Computed values

Q: What does r2SCAN+rVV10 give for C16H18N4Na2O12V2 in P-1, triclinic?
A: The gap slope with pressure is -76.9 meV/GPa, the calculated gap slope with log volume is 1.25 eV, the calculated least direct gap slope with log volume is 1.25 eV and the hydrostatic bulk modulus is 16.2 GPa.

Q: What does r²SCAN give for MgIn2GeO6 in R3, rhombohedral?
A: The gap slope with pressure is 38.5 meV/GPa, the calculated gap slope with log volume is -6.18 eV, the calculated least direct gap slope with log volume is -6.05 eV and the hydrostatic bulk modulus is 161 GPa.

Q: What does r²SCAN give for La3BeInS7 in P63?
A: The gap slope with pressure is -28.7 meV/GPa, the calculated gap slope with log volume is 1.54 eV, the calculated least direct gap slope with log volume is 2.06 eV and the hydrostatic bulk modulus is 53.8 GPa.

Task: estimate the r²SCAN result for La11Mn3C18 in R-3.
Answer: gap slope with pressure 1.8 meV/GPa, calculated gap slope with log volume -0.19 eV, calculated least direct gap slope with log volume -0.52 eV and hydrostatic bulk modulus 106 GPa

Q: What does r²SCAN give for Ru(Se2O5)(SeO4) in Cc?
A: The gap slope with pressure is 1.5 meV/GPa, the calculated gap slope with log volume is -0.05 eV, the calculated least direct gap slope with log volume is -0.06 eV, the log moment slope with log volume is 0.06 and the hydrostatic bulk modulus is 35.6 GPa.

Q: What does r²SCAN give for AgAl2O2(PO4) in C2/c, monoclinic?
A: The gap slope with pressure is 21.9 meV/GPa, the calculated gap slope with log volume is -2.40 eV, the calculated least direct gap slope with log volume is -1.57 eV and the hydrostatic bulk modulus is 110 GPa.

Task: estimate the r2SCAN+rVV10 result for CsTlHg2Se4 in I222, orthorhombic.
Answer: gap slope with pressure -92.8 meV/GPa, calculated gap slope with log volume 1.56 eV, calculated least direct gap slope with log volume 1.37 eV and hydrostatic bulk modulus 16.8 GPa

Q: What does r²SCAN give for ZnRuTaO6 in P4_2nm, tetragonal?
A: The gap slope with pressure is -10.2 meV/GPa, the calculated gap slope with log volume is 2.09 eV, the calculated least direct gap slope with log volume is 1.55 eV, the log moment slope with log volume is 0.16 and the hydrostatic bulk modulus is 205 GPa.

Task: estimate the r2SCAN+rVV10 result for BaAgAsS4 in I-4, tetragonal.
Answer: gap slope with pressure -119 meV/GPa, calculated gap slope with log volume 2.67 eV and hydrostatic bulk modulus 22.5 GPa

Q: What does r2SCAN+rVV10 give for Ba2MgAsP in Cmc2_1, orthorhombic?
A: The gap slope with pressure is -19.8 meV/GPa, the calculated gap slope with log volume is 0.80 eV and the hydrostatic bulk modulus is 40.3 GPa.